compound & symmetry & method & result \\
\hline
F₂K₃N₄Na & No. 8 & HSEsol & cell volume 328.0 Å³; number of atoms in the cell 20 \\
BiCdK₂SbSr & No. 24 & DFT (r2SCAN) & cell volume (Z = 4) 908.8 Å³ \\
CrMoV₂ & No. 65 & DFT (r2SCAN) & cell volume (Z = 2) 105.9 Å³ \\
Cu2ZnBr4 & P-42m & hybrid DFT (HSE06) & cell volume 184.7 Å³; number of formula units Z 1 \\
Sm2Rh15 & R-3m & DFT (PBE) & cell volume (hexagonal axes, 51 atoms) 819.6 Å³; volume per atom 16.07 Å³ \\
V2NbB4 & Immm & DFT (PBEsol) & cell volume 126.0 Å³; number of atoms in the cell 14; volume per atom 9.000 Å³ \\
PdNiIn2 & Fm-3m & DFT (r2SCAN) & cell volume (16 atoms) 263.1 Å³ \\
C₂GeSi & No. 115 & GFN1-xTB (tight binding) & cell volume 47.08 Å³; number of atoms in the cell 4 \\